orthorhombic NbPaO5 (space group Pbcm, no. 57) was studied in r²SCAN, where its formation energy equals -3.4 eV per atom. tetragonal V2Ti2N (space group P4/mmm, no. 123) was studied in PET-OMAD-S (machine-learned potential) (remark: doubtful: the cell and its end members may not have kept one structure), where its mixing energy relative to Ti4N and V4N in the Pm-3m structure equals 17.13 meV per atom. Interstitial H in Bi6HfO8(PO4)2 (space group C2) was studied in r2SCAN with HSE06 band edges, where its trap level E_t − E_v (+1/−1) equals 3.46 eV and its trap depth E_c − E_t (+1/−1) equals 0.65 eV. The Te_Sb defect in half-Heusler PtScSb (growth conditions most conducive to defect formation) was studied in r2SCAN with HSE06 band edges (remark: further charges may be stable), where its formation energy (E_F = E_g/2) equals 0.85 eV. C15 Ir2Np was studied in r²SCAN, where its density of electronic states at ε_F equals 1.17 per eV per atom. Within r²SCAN, hexagonal Al9Ir2Sr (space group P6/mmm, no. 191) is found to have a Drude plasma frequency of 3.39 eV, an RMS Fermi velocity of 8.38 ×10⁵ m/s, a ρ_0 × λ of 37.0 ×10⁻¹⁶ Ω m², a minimum plasma frequency of 3.00 eV, a largest principal plasma frequency of 4.05 eV and a ρ × λ (best axis) of 29.0 ×10⁻¹⁶ Ω m². Within r2SCAN+rVV10, P-3m1 Ta2C(10-10) on Pnma LaYO3(110) (remark: this method failed a lab check: work of separation) is found to have an ideal work of separation of 2.50 J/m2. Within r2SCAN+rVV10 shifted to the HSE06 gap, monoclinic Zn2MgTe3 (space group Cc, no. 9) is found to have a theoretical absorption threshold measured from the band-gap energy of 0.04 eV, an energy at which direct absorption first reaches 10 per micrometre of 3.46 eV, an absorption coefficient at 589 nm from direct transitions of 0.00 per μm and an ideal solar cell efficiency for a 0.5 μm thick absorber with direct absorption only of 9.7 %.